Simulation summary

We ran DFT (r2SCAN) on Os₂TlLiO₈ in C2/m and found that its average Bader volume of Li is 3.1 Å³, its average Bader volume of Tl is 28.4 Å³, its average Bader volume of Os is 13.5 Å³ and its average Bader volume of O is 16.8 Å³.

We ran DFT (r2SCAN) on Tb2Mn3Cu9P7 in P-6 and found that its net magnetisation without the 4f contribution is 4.83 μB per formula unit, its magnetic polarization J with 4f moments omitted is 0.19 T and its percent spin polarization at the Fermi level excluding 4f moments is -1.

When an AlAg₂BS₄(101) slab in I-4 (outermost layer Ag, subsurface S and, on the other side, outermost layer S, subsurface B) is calculated with DFT (r2SCAN), the γ_avg is 0.37 J m⁻² and the mean tensile surface stress τ (in-plane average) is 0.3 N/m.

We ran r2SCAN+rVV10 with HSE06 band edges on a rhombohedral NaHoS₂(10-14)/tetragonal BaO₂(001) junction (remark: 4f levels left out) and found that its valence band offset Ev(NaHoS₂) − Ev(BaO₂) is 1.27 eV and its conduction band offset Ec(NaHoS₂) − Ec(BaO₂) is 0.52 eV.

When DyTb₂K₃O₆ in C2/m is calculated with DFT (r2SCAN), the formation energy is -3.0 eV per atom.

When Ca2H2(CN2) in P-3m1 is calculated with DFT (r2SCAN), the E_above_hull is 18 meV per atom, the E_coh is 4.57 eV per atom and the theoretical density is 2.08 g/cc.

We ran DFT (r2SCAN) on CaRh2Ga3 in P6/mmm and found that its real part ε1 of the complex permittivity for 633 nm light is -7.3 and its imaginary part of the dielectric function at 633 nm is 13.

We ran PET-OMat-S (machine-learned potential) on PdPtTiMg in F-43m and found that its lowest ω_opt(Γ) (< 0 if imaginary) is 77.01 cm-1.

When AuCu₂AsSe₄ in I-42m is calculated with r2SCAN+SOC (remark: The undoped crystal's own electrons and holes change the coefficient by 10 μV/K or more up to 10²¹ per cm³ at 300 K, up to 10²¹ at 600 K and up to 10²¹ at 900 K, and the second set's often at heavier doping and lower temperature too. Those values hang on the overlap, and on giving electrons and holes the same relaxation time. r2SCAN can close a real gap), the intrinsic Seebeck coefficient along the a axis at 300 K is 20 uV/K, the intrinsic Seebeck coefficient along the a axis at 600 K is 28 uV/K, the intrinsic Seebeck coefficient along the a axis at 900 K is 32 uV/K, the undoped c-axis Seebeck coefficient at 300 K is 32 uV/K, the undoped c-axis Seebeck coefficient at 600 K is 52 uV/K and the undoped c-axis Seebeck coefficient at 900 K is 65 uV/K.

We ran HSE06+SOC on MgCaSrAs₂ in Cmc2₁ and found that its intrinsic σ/τ along the a axis at 900 K is 0.00065 ×10¹⁸ per Ω m s, its b-axis electrical conductivity per relaxation time σ/τ of the undoped material at 900 K is 0.00018 ×10¹⁸ per Ω m s and its intrinsic electrical conductivity in the c direction divided by the relaxation time at 900 K is 0.00043 ×10¹⁸ per Ω m s.

When holes in anti-K2NiF4-type Sr₄Sb₂O is calculated with r2SCAN+SOC, the peak τ-scaled power factor σS²/τ at 300 K is 6.2 ×10¹⁰ W/(m K² s), the peak τ-scaled power factor σS²/τ at 600 K is 15 ×10¹⁰ W/(m K² s) and the peak τ-scaled power factor σS²/τ at 900 K is 22 ×10¹⁰ W/(m K² s).

We ran DFT (r2SCAN) on Lu₂CaO₄ in Pnma (at 300 K) and found that its median vg of heat-carrying phonons along the κ_max direction is 2.1 km s⁻¹ and its median phonon lifetime (heat-carrying modes, κ_max direction) is 3.2 ps.

When ScY₃Cs₄Se₈ in R-3m is calculated with r2SCAN+rVV10, the number of electrons in occupied 5p states per Cs atom is 6.0, the DOS-weighted average of E − E_VBM over occupied Cs 5p states is -8.42 eV, the number of electrons in occupied 4d states per Y atom is 1.7, the number of electrons in occupied 3d states per Sc atom is 1.5, the number of electrons in occupied 4p states per Se atom is 4.9 and the DOS-weighted average of E − E_VBM over occupied Se 4p states is -1.57 eV.

We ran BEEF-vdW on ordered Sc₀.₅In₀.₂₅Al₀.₂₅N in C2/m and found that its lowest ω_opt(Γ) (< 0 if imaginary) is 143.0 cm-1.

When PaLa₂Cs₃S₆ in C2/m is calculated with r2SCAN+rVV10, the magnitude of ms(Pa) with SOC is 0.90 μ_B.

When Fe4Al2C in I41/amd is calculated with DFT (r2SCAN), the number of electrons in occupied 3d states per Fe atom is 6.8, the occupied Fe 3d band centre relative to EF is -2.60 eV, the number of electrons in occupied 3p states per Al atom is 2.5, the occupied Al 3p band centre relative to EF is -4.02 eV, the number of electrons in occupied 2p states per C atom is 3.5 and the occupied C 2p band centre relative to EF is -5.41 eV.

When CuBa₂O₄ in I4/mmm is calculated with DFT (r2SCAN), the F_vib(50 K) is 46 meV per atom, the F_vib(100 K) is 43 meV per atom, the F_vib(200 K) is 30 meV per atom, the F_vib(298 K) is 8 meV per atom, the F_vib(600 K) is -101 meV per atom and the F_vib(1000 K) is -303 meV per atom.

When Sn₂Ru₂LaSc in P4mm is calculated with MACE-MPA-0 (machine-learned potential), the mean atomic volume is 23 Å³/atom.

When rocksalt VN in Fm-3m is calculated with optB88-vdW, the cell length a is 4.116 Å. In the lab, it shows a = 4.129 Å (fcc).

When a neutral Se-on-Bi antisite defect in BiNiSe in P2₁3 (24-atom cell, from the pure elements) is calculated with DFT-LDA (remark: doubtful: it includes the strain energy of another functional's geometry), the E_form is 0.5 eV.

When GaPO3S in P1 is calculated with hybrid DFT (HSE06), the computed smallest direct gap is 5.32 eV and the computed Eg (with SOC) is 5.16 eV.

When Pd₃Nb₂S₈ in Pbam is calculated with DFT (r2SCAN), the computed energy band gap is 0.8 eV.

We ran DFT (r2SCAN) on TeO₂ in Fdd2 and found that its electron band mass is 0.70 m_0.

When Ge on Cu's site in Cu2CdGeTe4 in I-42m (in the growth that favours it most) is calculated with r2SCAN+rVV10 with HSE06 band edges (remark: further charges may be stable), the midgap formation energy is 1.25 eV.